Calculated properties

Calculations on TaS [P63/mmc] with BLYP yield a conventional cell volume of 65.19 Å³ and a number of formula units Z of 2.
With GFN1-xTB (tight binding), we obtain for RuNb$_{11}$ [#71] a conventional cell volume (24 atoms) of 441.8 Å³.
With PBE, we obtain for CdI2-type PdTe$_2$ a conventional cell volume of 75.88 Å³ and a number of formula units Z of 1.
Calculations on NbScN$_2$Br$_2$ [#25] with MACE-MPA-0+D3(BJ) (machine-learned potential) yield a conventional cell volume (Z = 1) of 118.0 Å³ and a volume per atom of 19.66 Å³.
With EAM (force field), we obtain for Pt$_5$Mo [#10] a conventional cell volume of 91.23 Å³ and a number of atoms in the cell of 6.
With rev-vdW-DF2, we obtain for SnSb2Te4 [R-3m] a conventional cell volume (hexagonal axes) of 685.4 Å³ and a number of atoms in the cell of 21.
Calculations on Fe$_4$NaS$_4$ [#65] with LDA yield a conventional cell volume of 288.9 Å³ and a number of formula units Z of 2.
Calculations on YAgO [P4/nmm] with SevenNet-l3i5 (machine-learned potential) yield a conventional cell volume of 115.7 Å³, a number of formula units Z of 2 and a volume per atom of 19.28 Å³.